{"formula": "Cs5PdAs2", "sg": "P6_3/mmc", "xc": "hybrid DFT (HSE06)", "calculated band gap [eV]": 0.0}
{"formula": "aluminum selenide", "sg": "Cc", "xc": "DFT (r2SCAN)", "remark": "signs depend on the cell's orientation", "second-harmonic coefficient (d33) [pm/V]": 19.0, "second-harmonic coefficient (d12) [pm/V]": 12.8, "second-harmonic coefficient (d11) [pm/V]": -12.1, "second-harmonic coefficient (d32) [pm/V]": -8.13, "second-harmonic coefficient (d31) [pm/V]": -6.19, "second-harmonic coefficient (d13) [pm/V]": 1.49}